Calculated properties

| crystal | symmetry | method | result |
|---|---|---|---|
| K3NpCl6 | P21/c | HSE06 | calculated bandgap energy 3.82 eV |
| Ia-3 La2O3(110)/I-42d MgGeAs2(110) | - | r²SCAN+rVV10 | work of separation (WoS) 1.41 J m⁻²; shortest distance across the interface 1.83 angstrom; interface dipole Δ -2.92 eV |
| tetragonal MnRhCu2 intermetallic | P4/mmm | r2SCAN | optical absorption per unit volume of a small spherical particle in water between 400 and 700 nm 12 μm²/μm³; optical absorption per unit volume of a small spherical particle in water between 700 and 1350 nm 4.1 μm²/μm³ |
| trigonal hafnium niobium carbide HfNb2C3 | P-3m1 | PBEsol | product of resistivity and electron mean free path in the ab plane 11.20 10⁻¹⁶ Ω m²; bulk resistivity × MFP, c direction 12.84 10⁻¹⁶ Ω m²; VRH Poisson's ratio 0.212; polycrystalline longitudinal sound velocity 7.701 km/s; polycrystalline shear wave velocity 4.658 km/s; elastic Debye temperature θ_D 681.3 K |